Computed values

GFN1-xTB (tight binding) predicts that ZrSe₃ (No. 63) has a cell volume V (16 atoms) of 354.3 Å³ and a volume per atom of 22.14 Å³.

SevenNet-0 (machine-learned potential) predicts that CoPd (No. 166) has a cell volume V (hexagonal axes) of 163.5 Å³ and a number of atoms in the cell of 12.

vdW-DF3-opt1 predicts that LaAlCN2O2 (P3m1) has a cell volume V of 91.99 Å³, a number of formula units Z of 1 and a volume per atom of 13.14 Å³.

r2SCAN+rVV10 predicts that Ta₇BiP (No. 47) has a cell volume V of 1269 Å³ and a number of formula units Z of 8.

r²SCAN gives NbAuAl (No. 194) a cell volume V of 100.1 Å³ and a number of formula units Z of 2.

rev-vdW-DF2 gives Sn4P3 (R-3m) a cell volume V (hexagonal axes, 21 atoms) of 494.1 Å³ and a volume per atom of 23.53 Å³.

r2SCAN+rVV10 gives Al₃RhO₆ (No. 146) a cell volume V (hexagonal axes) of 269.7 Å³, a number of formula units Z of 3 and a volume per atom of 8.990 Å³.

PET-OMat-S (machine-learned potential) gives CaZn6Ge2 (P4/mmm) a cell volume V of 158.9 Å³ and a number of formula units Z of 1.

r²SCAN gives La2PdAu3Ge4 (P4mm) a cell volume V (Z = 1) of 206.1 Å³.

r2SCAN+rVV10 predicts that SmHgW₂O₈ (No. 2) has a cell volume V (24 atoms) of 344.6 Å³.

rVV10 predicts that RuI₃ (No. 12) has a cell volume V (16 atoms) of 530.5 Å³ and a volume per atom of 33.16 Å³.

LDA predicts that GeSiO4 (C2) has a cell volume V of 342.6 Å³ and a number of atoms in the cell of 24.

r2SCANh predicts that Zr₂N₂S (No. 194) has a cell volume V (Z = 2) of 145.1 Å³.

r2SCAN+U predicts that Cs₂V₅O₁₃ (No. 107) has a cell volume V (40 atoms) of 716.0 Å³.

optB88-vdW gives W₂Mo₂Se₆TeS (No. 156) a cell volume V of 260.2 Å³, a number of formula units Z of 1 and a volume per atom of 21.68 Å³.

GGA-PBEsol predicts that Sr₃In₂As₄ (No. 12) has a cell volume V (Z = 2) of 529.1 Å³.

r²SCAN gives Zr₂TiPtSi₄ (No. 6) a cell volume V of 135.3 Å³ and a number of atoms in the cell of 8.

r2SCAN+D3(BJ) gives NbSn2PtSe8 (P2/m) a cell volume V of 296.9 Å³ and a number of atoms in the cell of 12.

LDA gives CuPt-ordered InGaSb₂ (No. 160) a cell volume V (hexagonal axes) of 369.3 Å³ and a number of formula units Z of 3.

GGA-PBEsol predicts that Cs₂RbSbF₆ (No. 225) has a cell volume V of 904.4 Å³ and a number of atoms in the cell of 40.

GGA-PBEsol predicts that YAlTe₃ (No. 11) has a cell volume V of 343.7 Å³, a number of formula units Z of 2 and a volume per atom of 34.37 Å³.

rev-vdW-DF2 predicts that WPCl (No. 187) has a cell volume V (Z = 2) of 105.0 Å³.

r²SCAN predicts that BaGaAlSeS3 (Aem2) has a cell volume V (28 atoms) of 750.3 Å³ and a volume per atom of 26.79 Å³.

LDA predicts that NbSi4C5 (Imm2) has a cell volume V of 216.6 Å³ and a number of formula units Z of 2.